DFT results

1. LiO7P2W [P2_1]: r2SCAN+U shifted to the HSE06 gap refractive index at 589 nm (at 44° from c) 1.70, refractive index at 589 nm (at 25° from a) 1.72, refractive index at 589 nm (along b) 1.72
2. ScHfCu [C2/m]: r2SCAN meta-GGA nearest neighbours (Sc–Cu) 2.78 Å, nearest neighbours (Hf–Cu) 2.82 Å